Computed values

HfMoCr [#74] | r2SCAN | unscreened plasma frequency 2.80 eV | root-mean-square Fermi velocity 2.99 ×10⁵ m/s | figure of merit ρ_0λ 21.0 ×10⁻¹⁶ Ω m² | ħω_p,min 2.22 eV | largest principal plasma frequency 3.21 eV | ρ_0λ along the best axis 17.4 ×10⁻¹⁶ Ω m²
Cu4TeSe3 [Pmn21] | r2SCAN+rVV10 | calculated electronic band gap 0.0 eV
MnPd2O6 [#162], (0001)-oriented surface, outermost layer 3 O, subsurface MnPd2 | r2SCAN+rVV10 | displacement of surface oxygen atoms away from the middle of the slab 0.01 Å
Sr3AtO7 [#8] | r2SCAN | hull distance 110 meV atom⁻¹ | D_calc 5.42 g/cm3 | spin-orbit-corrected formation energy per atom -1.746 eV per atom